Computed values

r²SCAN gives YPt₅Al (space group P4/mmm) a mean Y Bader volume of 12.2 Å3, a mean Pt Bader volume of 20.3 Å3 and a mean Al Bader volume of 4.3 Å3.
LDA gives caesium tin bromide (CsSnBr₃) (space group I4/mcm) a lowest optical phonon frequency at Γ (imaginary shown as negative) of 11.00 cm⁻¹.
HSE06 gives Mn₅O₈ (space group C2/m) a computed Eg (direct) of 2.98 eV.
r2SCAN+D3(BJ) gives HfZrMoTiO₈ (space group P222) ([010] axis strained uniaxially by +0.8%) a magnetic moment per atom of 0.17 μB per atom.
r²SCAN gives Ca₂Cu₃AgSn₄ (space group P4̄m2) a Ca-site Vzz of 1.00 ×10²¹ V/m², an EFG asymmetry (Ca) of 0.01, an absolute value of eQV_zz/h at the calcium nucleus of 0.991 MHz, a highest Ca NQR frequency of 0.212 MHz, an Ag-site Vzz of -0.68 ×10²¹ V/m² and an EFG asymmetry (Ag) of 0.00.
r2SCAN+U and HSE06 gives SrZnMnF₆ (space group P312) a stiffness coefficient c11 of 109 GPa, a stiffness coefficient c12 of 64.0 GPa, a stiffness coefficient c13 of 57.4 GPa, a stiffness coefficient c33 of 77.0 GPa, a stiffness coefficient c44 of 36.8 GPa and a stiffness coefficient c15 of 10.8 GPa.
r²SCAN gives Be₄CdTe₅ (space group P3m1) a density of 5.230 g/cm³, an average nearest-neighbor distance of 2.485 angstrom, a unit-cell parameter a of 4.095 angstrom, a c-axis lattice parameter of 34.39 angstrom and a mean Be-site bond distance (CN = 4) of 2.485 angstrom.
r²SCAN predicts that Rb₅Li₆B₁₁O₂₂ (space group C2) has a stiffness coefficient c11 of 85.9 GPa, a stiffness coefficient c12 of 42.9 GPa, a stiffness coefficient c13 of 26.7 GPa, a stiffness coefficient c22 of 80.6 GPa, a stiffness coefficient c23 of 40.4 GPa and a stiffness coefficient c33 of 86.7 GPa.
r²SCAN gives CoIrSe₆ (space group P1̄) a plasma frequency of 0.61 eV, an rms electron group velocity at EF of 2.20 ×10⁵ m/s, a ρλ of 304 ×10⁻¹⁶ Ω m², a plasma frequency along the direction where it is lowest of 0.46 eV, a ħω_p (max) of 0.75 eV and a ρ0λ along the best axis of 216 ×10⁻¹⁶ Ω m².
r²SCAN gives the (10-11) surface of NdCo12B6 (space group R-3m) a surface energy σ of 2.52 J/m².
SevenNet-0 (machine-learned potential) gives ZrNb3N4 (space group P-6m2) an arithmetic mean of the Voigt and Reuss shear moduli of 96.32 GPa, a Hill-averaged Young's modulus of 261.5 GPa, an elastic modulus C11 of 388.8 GPa, an elastic modulus C12 of 248.4 GPa, an elastic modulus C13 of 250.1 GPa and an elastic modulus C33 of 490.3 GPa.
HSE06 with spin–orbit coupling gives mobile electrons in ScAuGe (space group P6₃mc) a thermopower at 600 K for a doping level of 1e+18 cm⁻³ of -1 μV K⁻¹, a thermopower at 600 K for a doping level of 1e+19 cm⁻³ of -2 μV K⁻¹, a thermopower at 600 K for a doping level of 1e+20 cm⁻³ of -11 μV K⁻¹ and a thermopower at 600 K for a doping level of 1e+21 cm⁻³ of -55 μV K⁻¹.
HSE06 gives zinc orthosilicate-III (applied [001]–[010] shear of +4.5%) a lowest optical phonon frequency at Γ (imaginary shown as negative) of 70.09 cm⁻¹.
r²SCAN gives Sc₇Pt₂Te₂ (space group Imm2) a net spin magnetisation including spin-orbit coupling of 0.56 μB per formula unit.
r2SCAN with HSE06 band edges gives an O vacancy (V_O) in LiTaO₂ (space group P6₃/mmc) (in the growth limit that most favours this defect) a defect formation enthalpy with the Fermi energy at midgap of 1.30 eV.
r²SCAN gives K3Ti2TaO8 (space group P-3m1) a Ti-site Vzz of -4.65 ×10²¹ V/m², an EFG asymmetry (Ti) of 0.00, an absolute value of eQV_zz/h at the titanium nucleus of 27.8 MHz, a highest Ti NQR frequency of 5.95 MHz, a Ta-site Vzz of -2.54 ×10²¹ V/m² and an EFG asymmetry (Ta) of 0.00.
PBEsol predicts that perovskite potassium trifluoromagnesate has a computed lowest direct band-gap energy E_dir of 7.454 eV.
r²SCAN gives LaBiSnO6 (space group P-31c) a stiffness coefficient c11 of 230 GPa, a stiffness coefficient c12 of 121 GPa, a stiffness coefficient c13 of 89.4 GPa, a stiffness coefficient c33 of 143 GPa, a stiffness coefficient c44 of 56.9 GPa and a stiffness coefficient c15 of 18.0 GPa.
r²SCAN predicts that NiPtGa₆ (space group C2/m) has a computed band gap with SOC of 0.00 eV.
r²SCAN predicts that Zn₂Ge₃O₈ (space group P4₃32) has a pressure coefficient of the mean refractive index of -1.77 10⁻³ per GPa, a highest photoelastic stress coefficient of 4.19 per TPa, a highest AO figure of merit for longitudinal acoustic waves of 1.16 10⁻¹⁵ s³/kg and a highest value of the Brillouin figure n⁷p²/(ρv) of 7.1 10⁻⁹ m² s/kg.
HSE06 gives Mg on In's site next to O on P's site in zinc-blende InP (space group F-43m) a total magnetization for charge state q = 0 of 0 μB.
r²SCAN predicts that a (101̄1) slab of TbAlSi₂ (space group P3̄m1) has a work function Φ of 3.92 eV.
r2SCAN with HSE06 band edges predicts that a W vacancy (V_W) in Bi₂W₂O₉ (space group Pbcn) has an unpaired-spin count for q = -4 of 0.00 and an unpaired-spin count for q = -6 of 0.00.
r2SCAN+rVV10 gives C₅H₅N₂NaO₄ (space group P1̄) a Na-site Vzz of 0.27 ×10²¹ V/m², an EFG asymmetry (Na) of 0.93, an absolute value of eQV_zz/h at the sodium nucleus of 0.673 MHz and a highest Na NQR frequency of 0.382 MHz.